Simulation summary

crystal	symmetry	theory	result
tetragonal BiFeO₃	P4mm	r²SCAN+U	unit cell volume (Z = 1) 66.30 Å³
hexagonal Mn₆Ge₂B	P6̄2m	r2SCAN meta-GGA	volume of the unit cell (9 atoms) 115.1 Å³
monoclinic In₃AlP₄	Pm	PET-MAD-S 1.6 (machine-learned potential)	unit cell volume 194.6 Å³; number of atoms in the cell 8
tetragonal InAlSe₂	I4̄2d	DFT (PBEsol)	unit cell volume 422.2 Å³; number of formula units Z 4; volume per atom 26.39 Å³
rhombohedral YBiTe₃	R3m	r²SCAN+rVV10	conventional cell volume (hexagonal axes) 517.6 Å³; number of atoms in the cell 15
alpha-MnAs	P6₃/mmc	rVV10	conventional cell volume 65.52 Å³; number of formula units Z 2
Sr3As2S6	P21/c	optB86b-vdW	unit-cell volume (Z = 4) 1091 Å³
orthorhombic Ag₃GeS₄	Pmn2₁	PET-MAD-S 1.6 (machine-learned potential)	volume of the unit cell 358.8 Å³; number of atoms in the cell 16
tetragonal Ca₂IrAgC	P4/mmm	HSEsol	conventional cell volume (5 atoms) 98.99 Å³
PtCu3	Pm-3m	DFT (PBEsol)	volume of the unit cell (4 atoms) 49.37 Å³
L12 PdCu₃	Pm3̄m	r2SCAN meta-GGA	unit-cell volume (Z = 1) 49.77 Å³; volume per atom 12.44 Å³
monoclinic NaMn₂F₇	C2/c	DFT (PBE)	conventional cell volume (40 atoms) 603.2 Å³; volume per atom 15.08 Å³
tetragonal BaCaTe₂	P4/mmm	PBEsol+D3(BJ)	volume of the conventional unit cell 142.7 Å³; number of formula units Z 1
rhombohedral Ga₂SbSe	R3̄m	mBEEF	unit cell volume (hexagonal axes, 12 atoms) 262.2 Å³
monoclinic Ti₄Zn₂Al₃Ga₃	Cm	PET-OMAD-S (machine-learned potential)	volume of the unit cell 362.3 Å³; number of atoms in the cell 24
AlBN2	P3m1	DFT-LDA	volume of the conventional unit cell (4 atoms) 31.93 Å³; volume per atom 7.983 Å³
RbCsAg3AuSb2	Cm	optB86b-vdW	volume of the unit cell 591.3 Å³; number of formula units Z 2
hexagonal TiCu₇	P6̄m2	r2SCAN meta-GGA	volume of the conventional unit cell (Z = 1) 97.13 Å³
RbNa2Zn3As3	P-62m	r2SCAN meta-GGA	volume of the unit cell 223.5 Å³; number of formula units Z 1
rhombohedral MgSc₂O₄	R3m	DFT (PBEsol)	unit-cell volume (hexagonal axes, Z = 6) 493.4 Å³
tetragonal SrAg	P4/mmm	DFT (PBE)	volume of the unit cell (2 atoms) 61.03 Å³
tetragonal Ti₂Pt₂SiGe	P4̄m2	vdW-DF-C09	cell volume V 102.9 Å³; number of formula units Z 1; volume per atom 17.14 Å³
BeCdSn2As4	I-4	r2SCAN meta-GGA	unit cell volume (Z = 2) 402.8 Å³
monoclinic ScMo₅	C2/m	MACE-MPA-0 (machine-learned potential)	unit cell volume 196.6 Å³; number of atoms in the cell 12; volume per atom 16.38 Å³